## Zr<sub>2</sub>Ti<sub>2</sub>C<sub>3</sub> (space group C2/m, No. 12)
PBEsol+DMFT results
Sommerfeld parameter γ: 7.322 mJ/(mol K²)

## CoInNi4 (space group Pm)
PBEsol+DMFT results
Sommerfeld parameter γ: 92.22 mJ/(mol K²)

## V<sub>3</sub>S<sub>4</sub>Se<sub>2</sub> (space group P3m1, No. 156), lattice fixed to that of Sn<sub>3</sub>S<sub>4</sub>Se<sub>2</sub>
PBEsol+DMFT results
Sommerfeld parameter γ: 197.46 mJ/(mol K²)

## Hf<sub>2</sub>MnIr (space group I4/mmm, No. 139)
PBEsol+DMFT results
Sommerfeld parameter γ: 1.740 mJ/(mol K²)